Compound, Symmetry, Case, Method, Electronic specific heat coefficient [mJ/(mol K²)]
NiCo6Ag, P4/mmm, at 6 GPa, PBEsol+DMFT, 200.00
HfTi2ZrO, P4/mmm, -, PBEsol+DMFT, 10.065